DFT results

Formula & Space group & Functional & Result \\
\hline
Mn13Ge2I24 & P-1 & r2SCAN+U+rVV10 & formation energy -0.70 eV atom⁻¹ \\
BaFeN2 & C2/c & r²SCAN & centroid of the phonon DOS 302 cm-1; Debye characteristic temperature from the first moment of the phonon spectrum 580 K; width of the largest phonon bandgap 49 cm-1; zero-point energy 56.2 meV/atom; specific heat at constant volume at 298 K 0.364 kJ/(kg K) \\